Within r2SCAN+rVV10 and HSE06, NpCl3 (P6_3/m) is found to have a frequency of the most intense IR-active phonon of 148 cm⁻¹, a band strength A of the most intense IR absorption of 407 km/mol, a total IR intensity of 727 km/mol and a largest ωLO among the polar modes of 238 cm⁻¹.
Within HSE06+D3, C14 Laves phase Fe2Ta is found to have a magnetization M of 1.62 μB per atom.
Within r2SCAN, AlNiLa3S7 (P6_3) (for T = 600 K) is found to have a frequency below which phonons contribute 50% of κL of 35 cm⁻¹ and a frequency below which phonons contribute 90% of κL of 84 cm⁻¹.
Mg3Ni4Ga (I4/mmm) was studied in r2SCAN, where its real dielectric function ε1(633 nm) equals -6.4 and its optical dielectric constant (imaginary part, 633 nm) equals 12.